First-principles data

r2SCAN+rVV10 predicts that TlCuPaSe3 [Cmcm, No. 63] has an atomic volume of 26.3 Å³ per atom.

r2SCAN+U+rVV10 gives Rb2GaTiCl6 [C2/m, No. 12] a hull distance of 68 meV/atom and a crystal density of 2.96 g/cm^3.

r2SCAN meta-GGA gives YMg5Ir [Cmcm] a Vzz at the Y nucleus of 9.59 ×10²¹ V/m² and a quadrupole asymmetry parameter for yttrium of 0.68.

r2SCAN+rVV10 with HSE06 band edges predicts that the single-layer PtSe2/TaN(110) interface (remark: the sheet didn't stay whole; this method failed a lab check: a barrier's change between two contacts, against spectra) has a ΦBn of 1.386 eV and a ΦBp of 0.355 eV.

r2SCAN+rVV10 predicts that Na2ScGaBr6 [R3] has a mh (∥ ab) of 2.2 m_0 and an effective mass of holes in the c direction of 5.1 m_0.

r2SCAN meta-GGA gives La3SbO7 [P-1, No. 2] a second-order elastic constant C45 of -4.7 GPa, a second-order elastic constant C46 of -5.1 GPa and a second-order elastic constant C56 of 8.2 GPa.

r2SCAN meta-GGA gives LaTiVO6 [P3, No. 143] a hull distance of 94 meV/atom, a cohesion energy of 6.58 eV per atom and a crystal density of 4.79 g/cm^3.

Boltzmann equation in the hybrid HSE06 gives Sn2GeSi [I-42d, No. 122] (temperature: 900) an average lattice thermal conductivity at 900 K from the Boltzmann transport equation (HSE06) of 14.86 W m⁻¹ K⁻¹, a lattice contribution to the thermal conductivity at 900 K, minimized over direction (Boltzmann equation, HSE06 hybrid functional) of 14.06 W m⁻¹ K⁻¹, a max/min LTC anisotropy at 900 K (DFT-HSE06 + BTE) of 1.09 and a HSE06-BTE average phonon linewidth normalized by frequency at 900 K of 1.70 %.

r2SCAN meta-GGA predicts that the L10 CoNi(100) surface [P4/mmm, No. 123] (a half layer of Co termination above Ni) has a tensile surface stress τ averaged over in-plane directions of 2.0 N/m.

r2SCAN meta-GGA predicts that FeNi2Zn [Cmmm, No. 65] has a real part of the dielectric constant at a wavelength of 633 nm of 0.06 and an ε2 at 633 nm of 20.

r2SCAN meta-GGA predicts that NiPd2Pt5 [I4/mmm] has a mean Bader basin volume V_Bader of Ni of 9.8 Å3, a mean Bader basin volume V_Bader of Pd of 14.1 Å3 and a mean Bader basin volume V_Bader of Pt of 16.0 Å3.

r2SCAN+rVV10 with HSE06 band edges predicts that P-3m1 MgI2(0001) on F-43m BN(110) has a valence band offset Ev(MgI2) − Ev(BN) of 1.09 eV and a conduction band offset Ec(MgI2) − Ec(BN) of -0.56 eV.

r2SCAN+rVV10 gives Rb2SnBrCl5 [I4mm, No. 107] a Vzz at the Rb nucleus of -0.50 ×10²¹ V/m², a quadrupole asymmetry parameter for rubidium of 0.00, a Rb NQCC (absolute value) of 1.61 MHz, a highest-frequency Rb NQR line of 0.804 MHz, a Vzz at the Sn nucleus of -0.38 ×10²¹ V/m² and a quadrupole asymmetry parameter for tin of 0.00.

PET-MAD-S 1.6 (machine-learned potential) gives Sc3CuZn3Si2 [P-62m] a K0 of 91 GPa.

r2SCAN+rVV10 shifted to the HSE06 gap predicts that KErSnI6 [P312, No. 149] (remark: 4f levels left out) has a photon energy hν at the 1 per micron onset of direct absorption of 3.63 eV, a calculated absorption threshold measured from the band-gap energy of 0.00 eV, a photon energy hν at the 10 per micron onset of direct absorption of 3.67 eV, an α at 589 nm (direct transitions only) of 0.00 per μm and an ideal solar cell efficiency for a 0.5 μm thick absorber with direct absorption only of 0.8 %.

HSE06 hybrid DFT gives AuInSn [R-3m, No. 166] an atomic volume of 24.5 Å³ per atom.

r2SCAN+U+rVV10 predicts that BaCuCo2Cl8 [P-1, No. 2] has a volume magnetization μ0M of 0.21 T.

DFT (PBEsol) gives Mg4ClF7 [Pm, No. 6] a lowest Γ-point phonon frequency excluding acoustic modes (imaginary reported as negative) of 23.26 cm⁻¹, an average high-frequency dielectric constant of 2.011 and a mean long-wavelength refractive index of 1.418.

r2SCAN+rVV10 gives K3Y2ScS6 [C2/m, No. 12] (300 K) a third-order anharmonic force in classically sampled thermal configurations as a percent of the harmonic force of 18, a four-phonon scattering as a percentage of all scattering of heat-carrying phonons of 6 and an off-diagonal contribution to lattice thermal conductivity in percent of 5.

r2SCAN meta-GGA predicts that BeZn3S4 [P-43m, No. 215] has a crystal density of 3.805 g/cm^3, a mean nearest-neighbour (NN) spacing of 2.213 Å, a cell length a of 5.259 Å and an average distance between Zn and its 4 nearest neighbours of 2.324 Å.

r2SCAN meta-GGA predicts that delta-Y2S3 has an ω_max of 365 cm⁻¹, a highest zone-center longitudinal optical phonon frequency of 365 cm⁻¹, a phonon band centre of 196 cm⁻¹, a first-moment Debye temperature of 377 K, a largest phonon DOS gap of 0 cm⁻¹ and a phonon zero-point energy EZP of 36.5 meV/atom.

HSE06 hybrid DFT gives Sr24MnHf3O32 [Pm-3m, No. 221] a calculated band gap of 3.94 eV.

r2SCAN meta-GGA gives CdZnGe2As4 [I-4, No. 82] a Fröhlich polaron constant α of conduction electrons of 0.030, a polaron binding energy for electrons of 0.88 meV, an electron polaron effective mass of 0.029 m_0, a Fröhlich coupling constant α for holes of 0.088, a hole-polaron binding energy Eb of 2.5 meV and a mean polar LO phonon energy of 29 meV.

r2SCAN meta-GGA predicts that SrCa2YS4 [P2/m] has a second-order elastic constant C46 of 15.3 GPa.

MS0 predicts that BSiAsN4 [R3, No. 146] has an electron band mass of 0.72 m_0.

r2SCAN meta-GGA predicts that AgMg2GaS4 [I-42m, No. 121] has a NLO coefficient d_powder of 3.21 pm/V, a maximum SHG coefficient d for parallel pump and harmonic polarizations of 4.39 pm/V and a nonlinear optical Miller delta δM of 0.060 pm/V.

Boltzmann equation in r2SCAN gives Mg2CdO3 [P-3m1, No. 164] a proportion of κL due to wave-like phonon tunnelling at room temperature (Boltzmann equation, r2SCAN) of 3.72 %, a highest-to-lowest directional ratio of lattice thermal conductivity κl at room temperature obtained by solving the BTE with r2SCAN force constants of 1.46, a lowest directional κL at room temperature (r2SCAN, phonon BTE) of 8.01 W m⁻¹ K⁻¹, a r2SCAN BTE mode-averaged phonon linewidth normalized by frequency at room temperature of 1.87 % and a Tr(κL)/3 at room temperature from DFT (r2SCAN) and the Boltzmann transport equation of 10.45 W m⁻¹ K⁻¹.

r2SCAN meta-GGA predicts that Mn9Co4Ga11 [C2/m, No. 12] (remark: the magnetic order is undecided) has a net spin moment of 0.00 μB/atom.

WC+SOC gives Mg4Te3S [Amm2, No. 38] an electron band mass of 0.23 m_0.

r2SCAN meta-GGA predicts that Mg14ZrSn [Amm2] has an unscreened Drude plasma frequency ħω_p of 4.07 eV, a lowest of the three principal unscreened plasma energies of 3.51 eV, a lowest volume plasmon energy Ep of 11.76 eV, a −ε′/ε″ (633 nm) of 1.1, a solar energy absorption of an opaque layer of 21 % and a luminous transmittance T_lum for a 10 nm thin film of 20 %.

r2SCAN meta-GGA predicts that PdP2 [Pa-3, No. 205] has a valence-band separation Ev1 − Ev2 of 0.62 eV.

r2SCAN+rVV10 predicts that Hf2Te3S [C2/m] has a bulk-to-shear modulus ratio of 1.64, a P-wave velocity VP of 2.44 km/s, a transverse sound velocity of 1.42 km/s, a mean sound speed of 1.57 km/s, a TD of 150 K and a lower limit of lattice thermal conductivity of 0.30 W m⁻¹ K⁻¹.